First-principles data

Ca3Mg3In2 (P-62m); MS0; density of states within about 0.4 eV of the Fermi level: 0.584 states/eV per atom
SiCl2 (Pnma); r2SCAN+rVV10; mean electron effective mass: 0.44 m_e
MgZn2Ga2 (I4/mmm); r2SCAN; states at the Fermi level: 0.23 per eV per atom
ZnAl10O16 (R3m), Ni atom occupying a Zn lattice site (Ni_Zn); HSE06 (remark: further charges may be stable); transition level above valence band (+1/0): 1.30 eV; transition level below conduction band (+1/0): 5.11 eV; transition level above valence band (0/-1): 5.19 eV; transition level below conduction band (0/-1): 1.22 eV
BaSr3Sb2O (I4mm), n-type carriers; HSE06 + spin-orbit coupling; Seebeck coefficient at 900 K (doping 1e+18 per cm³): -485 μV/K; Seebeck coefficient at 900 K (doping 1e+19 per cm³): -291 μV/K; Seebeck coefficient at 900 K (doping 1e+20 per cm³): -125 μV/K
amorphous Al79Y21 oxide; r2SCAN+rVV10 (remark: a learned potential made the glass); mean Born charge (Al): 2.73 e; mean Born charge (O): -1.94 e; mean Born charge (Y): 3.60 e
potassium tetrachloropalladate(II) (P4/mmm), (111) surface, outermost layer Cl, subsurface K2PdCl2, from the bulk band edges; r2SCAN+rVV10; surface ionization energy: 6.29 eV
cubic zinc sulfide, Na–Na defect pair (Na_Zn–Na_Zn); r2SCAN; metastable transition level above valence band (0/-1): 0.45 eV; metastable transition level above valence band (-1/-2): 0.55 eV
C4H8N2S2 (C2/c); HSE06+BSE; binding energy of the lowest direct exciton: 1.891 eV; energy of the lowest bright exciton: 3.869 eV; refractive index at 589 nm with excitons: 1.915
ordered Zr0.5Ti0.5Zn2 (Pmmm); r2SCAN; net magnetic moment: 0.00 μB/atom
ferroelectric orthorhombic hafnium oxide, vacancy on the Hf sublattice (V_Hf); PBE0 (remark: v_Hf can rearrange into a lower defect); metastable transition level above valence band (-2/-3): 2.49 eV
Ti6PtSe2 (P-62m); r2SCAN; wavelength (dip in reflectance): 430 nm; reflectance (dip in reflectance): 52 %